DFT results

When L21 Ni2HfAl is calculated with r2SCAN meta-GGA, the conventional cell volume (16 atoms) is 220.8 Å³ and the volume per atom is 13.80 Å³.
We ran r2SCAN meta-GGA on HfTi4N4 in I4/m, tetragonal and found that its unit cell volume (Z = 2) is 197.1 Å³ and its volume per atom is 10.95 Å³.
We ran DFT (PBEsol) on LiBaBO3 in C2/m and found that its cell volume is 290.6 Å³ and its number of atoms in the cell is 24.
We ran MACE-MPA-0 (machine-learned potential) on Sr2TiZrO6 in P4mm and found that its unit cell volume is 137.7 Å³ and its number of formula units Z is 1.
We ran DFT (PBEsol) on Mg4Pt2PdAu in R-3m, rhombohedral and found that its unit-cell volume (hexagonal axes) is 380.6 Å³ and its number of atoms in the cell is 24.
When Sm6NiBr10 in P-1 is calculated with r2SCAN+rVV10, the cell volume is 539.8 Å³ and the number of atoms in the cell is 17.
We ran r2SCAN+rVV10 on MgSeO3 in R-3 and found that its unit cell volume (hexagonal axes) is 388.5 Å³, its number of formula units Z is 6 and its volume per atom is 12.95 Å³.
When CaPd5 in P6/mmm, hexagonal is calculated with r2SCAN meta-GGA, the conventional cell volume (6 atoms) is 107.4 Å³.
When InAl3P2SbAs in Cm is calculated with DFT (PBEsol), the volume of the conventional unit cell is 386.9 Å³ and the number of atoms in the cell is 16.
We ran DFT (PBEsol) on Mn2PtIn in F-43m and found that its unit-cell volume (Z = 4) is 245.1 Å³.
We ran r2SCAN meta-GGA on Li2Hf3N4 in R-3m, rhombohedral and found that its unit cell volume (hexagonal axes, Z = 6) is 573.5 Å³.
We ran r2SCAN meta-GGA on Ti4V3Mo4 in C2/m, monoclinic and found that its unit cell volume (Z = 2) is 338.4 Å³.